compound; symmetry; functional; remark; result
FeCo2Rh; I-4m2; r2SCAN; doubtful; "conventional cell volume 97.09 Å³; number of formula units Z 2; volume per atom 12.14 Å³"
monoclinic CuLiSr; C2/m, #12; r2SCAN; -; volume of the unit cell (Z = 4) 323.3 Å³
trigonal F6MnPd2; P312, #149; r²SCAN+U; -; "unit cell volume 120.4 Å³; number of atoms in the cell 9"
tetragonal Ag2GeMgSe4; I-4, #82; HSE06; -; "cell volume 417.0 Å³; number of formula units Z 2"
hexagonal BaRh3Sn2; P6/mmm, #191; PBEsol; -; "volume of the unit cell (Z = 1) 123.4 Å³; volume per atom 20.56 Å³"
monoclinic FeNaO4Pt; P21/c, #14; r²SCAN+U; -; "cell volume 598.6 Å³; number of atoms in the cell 56"
rhombohedral Cu3SeTaTe3; R3m, #160; PBEsol; -; "unit cell volume (hexagonal axes) 584.7 Å³; number of atoms in the cell 24"
TiAl2; Cmmm; MEAM (force field); -; "unit cell volume (Z = 4) 197.8 Å³; volume per atom 16.48 Å³"
monoclinic silver tantalate; C2/m, #12; r²SCAN-L; -; "volume of the conventional unit cell (Z = 8) 577.8 Å³; volume per atom 14.45 Å³"
Ca4GaSn3; Pmm2; PBEsol; -; "unit cell volume (Z = 1) 227.7 Å³; volume per atom 28.46 Å³"
chalcopyrite copper gallium telluride; -; HSE06; -; "unit cell volume 442.2 Å³; number of atoms in the cell 16"
monoclinic Li3Ni2O6Sb; C2/c, #15; PBE; -; "cell volume V (Z = 4) 473.2 Å³; volume per atom 9.858 Å³"
triclinic Nb2O10WZr; P1, #1; r2SCAN; -; "volume of the unit cell (Z = 1) 185.9 Å³; volume per atom 13.28 Å³"
tetragonal CaCuGaGe2; I-4m2, #119; r2SCAN; -; "unit cell volume 187.1 Å³; number of formula units Z 2"
monoclinic GeS2SeSn2; Cm, #8; PET-MAD-S 1.6 (machine-learned potential); doubtful: it relaxed to a cell whose proportions differ from the given one's by over 8%; "conventional cell volume 606.7 Å³; number of atoms in the cell 24"
tetragonal Cu2LuO2ScSe2; P4mm, #99; r2SCAN; -; "unit-cell volume 122.2 Å³; number of atoms in the cell 8"
LuFeCrO4; R3m; PET-OMat-S (machine-learned potential); -; "conventional cell volume (hexagonal axes) 265.5 Å³; number of atoms in the cell 21"
B1 cadmium oxide; -; PBEsol; -; cell volume (Z = 4) 104.3 Å³
rhombohedral BaCaO12Sr2Ti2Zr2; R3m, #160; PBEsol; -; volume of the unit cell (hexagonal axes, 60 atoms) 787.2 Å³
orthorhombic AuCsS; Cmcm, #63; r²SCAN+rVV10; -; unit cell volume (12 atoms) 387.1 Å³
cubic Be13La; Fm-3c, #226; r2SCAN; -; "volume of the unit cell 1129 Å³; number of atoms in the cell 112"
La3Sb5O12; I-43m; HSE06; -; "volume of the unit cell 1401 Å³; number of formula units Z 4"
cubic lead iron tantalate; Fm-3m, #225; PBEsol; not the ground state; "cell volume 507.3 Å³; number of formula units Z 4"
NaCu2PSe4; I-42m; vdW-DF-cx; -; cell volume V (Z = 2) 358.5 Å³
Na2LiFeF6; P-3m1; PBE+U; -; "volume of the conventional unit cell (10 atoms) 130.5 Å³; volume per atom 13.05 Å³"
trigonal BrCaO6Rh; P312, #149; LAK; -; "unit cell volume 112.7 Å³; number of formula units Z 1"
K3Ca2F7; I4/mmm; PET-MAD-S 1.6 (machine-learned potential); -; "unit-cell volume 427.0 Å³; number of formula units Z 2"
Y5IrSe4; I4/mmm; r2SCAN; -; "unit-cell volume 481.2 Å³; number of formula units Z 2"
rock-salt vanadium carbide; Fm-3m, #225; PBEsol; -; conventional cell volume (Z = 4) 70.40 Å³
monoclinic H2KN; Cm, #8; HSE06; -; unit cell volume (Z = 2) 113.6 Å³
trigonal HgMg2Te8Zn5; P3m1, #156; SG4; -; "conventional cell volume 479.0 Å³; number of formula units Z 1"
orthorhombic Hg2S3Zn; Cmc21, #36; r2SCAN; -; "volume of the conventional unit cell 566.4 Å³; number of formula units Z 4"